Calculated properties

DFT-r2SCAN run on Zn3BeS4 (space group I-42m), temperature: 300 finished: lattice thermal conductivity along c at 300 K by the Boltzmann equation in r2SCAN = 19.73 W/(m K)
r²SCAN+rVV10 run on CuCd2GaTe4 (space group I-4), temperature: 300 finished: lattice thermal conductivity along c at 300 K by the Boltzmann equation in r2SCAN = 4.23 W/(m K)
r²SCAN+D4 run on ZrCl2 (space group P63/mmc), temperature: 300 finished: lattice thermal conductivity along c at 300 K by the Boltzmann equation in r2SCAN = 1.21 W/(m K), rise in the lattice thermal conductivity in r2SCAN with dispersion forces at 300 K with one isotope of each element = 9.3 %
r²SCAN+rVV10 run on alpha-MoO3 (space group Pnma), temperature: 300 finished: lattice thermal conductivity along c at 300 K by the Boltzmann equation in r2SCAN = 11.95 W/(m K)
r²SCAN+rVV10 run on MgBr2 (space group P-3m1), temperature: 300 finished: lattice thermal conductivity along c at 300 K by the Boltzmann equation in r2SCAN = 0.95 W/(m K)
r²SCAN+rVV10 run on MoWS₄ (space group P-6m2), temperature: 300 finished: lattice thermal conductivity along c at 300 K by the Boltzmann equation in r2SCAN = 1.60 W/(m K), rise in the lattice thermal conductivity in r2SCAN with dispersion forces at 300 K with one isotope of each element = 24.4 %
r²SCAN+rVV10 run on AgErTe₂ (space group P3m1), temperature: 300 finished: lattice thermal conductivity along c at 300 K by the Boltzmann equation in r2SCAN = 0.63 W/(m K)
r²SCAN+rVV10 run on SnAl₂ZnP₄ (space group I-4), temperature: 300 finished: lattice thermal conductivity along c at 300 K by the Boltzmann equation in r2SCAN = 30.90 W/(m K)
DFT-r2SCAN run on ReSmCs₂N₄ (space group Pmn2₁), temperature: 300 finished: lattice thermal conductivity along c at 300 K by the Boltzmann equation in r2SCAN = 0.72 W/(m K)
DFT-r2SCAN run on hexagonal GaInO₃ (space group P6₃/mmc), temperature: 300 finished: lattice thermal conductivity along c at 300 K by the Boltzmann equation in r2SCAN = 22.06 W/(m K)
DFT-r2SCAN run on W₆ZrLi₈N₁₂ (space group C2/m), temperature: 300 finished: lattice thermal conductivity along c at 300 K by the Boltzmann equation in r2SCAN = 6.47 W/(m K)
r²SCAN+rVV10 run on Pb₄CaSe₅ (space group I4/m), temperature: 300 finished: lattice thermal conductivity along c at 300 K by the Boltzmann equation in r2SCAN = 1.60 W/(m K)
DFT-r2SCAN run on Ga₂ZnGeN₄ (space group I-4), temperature: 300 finished: lattice thermal conductivity along c at 300 K by the Boltzmann equation in r2SCAN = 85.82 W/(m K), rise in the lattice thermal conductivity in r2SCAN at 300 K with one isotope of each element = 12.3 %
DFT-r2SCAN run on Ta₂ZrO₇ (space group C2), temperature: 300 finished: lattice thermal conductivity along c at 300 K by the Boltzmann equation in r2SCAN = 4.03 W/(m K)
DFT-r2SCAN run on Sr₃AsP (space group Pnma), temperature: 300 finished: lattice thermal conductivity along c at 300 K by the Boltzmann equation in r2SCAN = 1.12 W/(m K)
r²SCAN+rVV10 run on MoIn₂N₄ (space group Fd-3m), temperature: 300, grain: 20 finished: lattice thermal conductivity along c at 300 K by the Boltzmann equation in r2SCAN = 17.54 W/(m K)
DFT-r2SCAN run on kesterite SnBeCu₂S₄, temperature: 300 finished: lattice thermal conductivity along c at 300 K by the Boltzmann equation in r2SCAN = 6.69 W/(m K), rise in the lattice thermal conductivity in r2SCAN at 300 K with one isotope of each element = 1.11 %